Calculated properties

PET-OMat-S (machine-learned potential) run on GeSi2N4 (space group Pm) finished: volume of the unit cell (Z = 2) = 158.0 Å³
r²SCAN run on zinc orthovanadate (space group P-1) finished: volume of the conventional unit cell (Z = 1) = 159.9 Å³
PBEsol run on rutile WO2 (space group P42/mnm) finished: unit cell volume (Z = 2) = 65.58 Å³
r2SCAN+D3(BJ)-ATM run on Zn3ScAlS6 (space group R3m) finished: unit cell volume (hexagonal axes, 33 atoms) = 658.6 Å³
PBEsol run on MoLi7 (space group Fm-3m) (remark: doubtful) finished: unit cell volume (32 atoms) = 574.5 Å³, volume per atom = 17.95 Å³
r²SCAN run on chalcopyrite magnesium silicon arsenide (space group I-42d) finished: volume of the unit cell (16 atoms) = 374.3 Å³
HSE06 run on BaAuTiTaO6 (space group F-43m) finished: unit cell volume = 500.8 Å³, number of atoms in the cell = 40, volume per atom = 12.52 Å³
LDA run on cesium lead chloride (space group I4/mcm) finished: unit cell volume = 643.9 Å³, number of atoms in the cell = 20, volume per atom = 32.20 Å³
OFR2 run on Ga3NSb2 (space group P3m1) finished: conventional cell volume (Z = 2) = 270.0 Å³
r²SCAN run on Hf2Ni9Al (space group P4/mmm) finished: unit cell volume = 144.4 Å³, number of formula units Z = 1
PBEsol run on Cs2Mo3Te3 (space group P-6m2) finished: conventional cell volume = 497.4 Å³, number of formula units Z = 2
MACE-MPA-0 (machine-learned potential) run on Y2NiIn (space group P4/mmm) finished: volume of the unit cell = 92.29 Å³, number of formula units Z = 1, volume per atom = 23.07 Å³
PBEsol run on Zr3Ir2PdAl3 (space group P-62m) finished: volume of the conventional unit cell = 154.2 Å³, number of atoms in the cell = 9, volume per atom = 17.13 Å³
r2SCANh run on Mg30CdZnO32 (space group P4/mmm) finished: conventional cell volume = 599.7 Å³, number of formula units Z = 1, volume per atom = 9.370 Å³
r2SCAN+rVV10 run on Ta4SnAs5 (space group Cm) finished: unit-cell volume = 360.4 Å³, number of atoms in the cell = 20
r²SCAN run on Cs2Pd3Se4 (space group Fmmm) finished: conventional cell volume (Z = 4) = 1065 Å³
optB88-vdW run on MoSSe (space group P-3m1) finished: unit cell volume = 120.0 Å³, number of atoms in the cell = 6
r²SCAN run on LiV2S4 (space group C2/m) finished: cell volume V (14 atoms) = 240.8 Å³, volume per atom = 17.20 Å³
MACE-MPA-0+D3(BJ) (machine-learned potential) run on ScAlTaNbO8 (space group Cm) finished: unit-cell volume = 312.5 Å³, number of formula units Z = 2
r²SCAN run on MgCrSi4O10 (space group P4/ncc) finished: conventional cell volume (64 atoms) = 769.4 Å³, volume per atom = 12.02 Å³
PET-OMAD-S (machine-learned potential) run on defect chalcopyrite HgAl2Te4 finished: cell volume V = 442.4 Å³, number of formula units Z = 2
PBEsol run on LaRh2InBi (space group I4mm) finished: cell volume V = 224.3 Å³, number of formula units Z = 2
PBEsol run on β-ruthenium tetraphosphide (space group P-1) finished: volume of the conventional unit cell = 229.8 Å³, number of atoms in the cell = 15
HSE06 run on ZrTaO4 (space group P21/c) finished: conventional cell volume = 148.0 Å³, number of atoms in the cell = 12